With r2SCAN, we obtain for the rubidium sodium platinum phosphide RbNaPtP2 (Cmcm) a mean electron effective mass of 0.21 m_e.